First-principles data

PBEsol predicts that a (001)-oriented surface of ScSbO4 (P21/c) (13.2 Å film) has a specific surface energy of 1.41 J/m^2.
r2SCAN predicts that a (001)-oriented surface of Nb5Ge (Cmmm) (top layer a half layer of Nb2Ge, then 3 Nb) has a specific surface energy of 2.44 J/m^2.
r2SCAN predicts that a (101)-oriented surface of Ge3As4 (I-42m) has a specific surface energy of 0.66 J/m^2.
r2SCAN gives a (110)-oriented surface of Ag2ZrF6 (P42/mnm) (top layer F, then 2 F) a specific surface energy of 0.23 J/m^2.
r2SCAN+rVV10 predicts that a (101)-oriented surface of HfCu (P4/nmm) has a specific surface energy of 2.42 J/m^2.
r2SCAN gives a (11-3)-oriented surface of Pd5P (C2/m) a specific surface energy of 1.43 J/m^2.
BEEF-vdW gives a (100)-oriented surface of AgInS2 (silver indium sulfide) (Pmn21) (8.2 Å film) (remark: doubtful: it includes the strain energy of another functional's geometry) a specific surface energy of 0.29 J/m^2.
r2SCAN gives a (0001)-oriented surface of alpha-ferric oxide a specific surface energy of 1.33 J/m^2. As measured, Fe2O3 (R-3c) has a mean surface energy of 1.357 J/m².